Calculated properties

We ran DFT (r2SCAN) on intermetallic ScNiRhPt (Pmmm, orthorhombic) and found that its m(Sc) is -0.07 μ_B, its m(Ni) is 0.77 μ_B, its m(Rh) is 0.34 μ_B and its m(Pt) is 0.15 μ_B.